ordered Cd0.2Hg0.8S0.2Te0.8 (space group Imm2) by PET-OMat-S (machine-learned potential) → minimum optical phonon frequency ω_min at the Γ point (imaginary modes negative) 17.22 cm^-1, orientation-averaged phonon thermal conductivity at room temperature 0.666 W/m-K, isotopically pure lattice thermal conductivity κ_pure at room temperature, averaged over x, y and z 0.667 W/m-K
AcBaMnO4 (space group I4mm) by HSE06 → largest absolute integrated magnetization in any Mn atomic sphere 3.53 μ_B
ordered Mg0.5Hg0.5Se (space group P21/m) by r2SCAN → mean atomic volume 24.7 Å3/atom
AlO6Pb2Ta (space group Fm-3m) by PBEsol → mean atomic volume 12.0 Å3/atom